crystal	symmetry	theory	conventional cell volume (28 atoms) [Å³]
LaBiZnO₄	#29	r2SCAN+rVV10	430.4